First-principles data

## Zr$_{4}$ZnN$_{3}$ (space group P6$_{3}$/mmc)
r2SCAN results
width of the hyperbolic region: 0.00 eV
⟨ε$_{2}$^inter⟩ (800–2500 nm): 47

## IrRh$_{2}$CaC (space group P4/mmm)
r2SCAN results
width of the hyperbolic region: 0.00 eV
⟨ε$_{2}$^inter⟩ (800–2500 nm): 23

## YRuZn2 (space group P21/m)
r2SCAN results
width of the hyperbolic region: 0.00 eV
⟨ε$_{2}$^inter⟩ (800–2500 nm): 48

## La2RhGa3 (space group Fmmm)
r2SCAN results
width of the hyperbolic region: 0.00 eV
⟨ε$_{2}$^inter⟩ (800–2500 nm): 40

## Mg6InSn2 (space group Immm)
r2SCAN results
width of the hyperbolic region: 0.00 eV
⟨ε$_{2}$^inter⟩ (800–2500 nm): 33

## InGa (space group P21/m)
r2SCAN results
width of the hyperbolic region: 0.00 eV
⟨ε$_{2}$^inter⟩ (800–2500 nm): 58

## Pt$_{5}$Sb$_{2}$ (space group Cmcm)
r2SCAN results
width of the hyperbolic region: 0.00 eV
⟨ε$_{2}$^inter⟩ (800–2500 nm): 45

## Co$_{3}$Fe (space group P4/nmm)
r2SCAN results
width of the hyperbolic region: 0.00 eV
⟨ε$_{2}$^inter⟩ (800–2500 nm): 22

## MgAg2Zn2Ga2 (space group C2/m)
r2SCAN results
width of the hyperbolic region: 0.00 eV
⟨ε$_{2}$^inter⟩ (800–2500 nm): 58

## In$_{2}$Pd$_{2}$CaBa (space group P$\bar{3}$m1)
r2SCAN results
width of the hyperbolic region: 0.00 eV
⟨ε$_{2}$^inter⟩ (800–2500 nm): 27

## CaYPd2Ga2 (space group P-3m1)
r2SCAN results
width of the hyperbolic region: 0.00 eV
⟨ε$_{2}$^inter⟩ (800–2500 nm): 27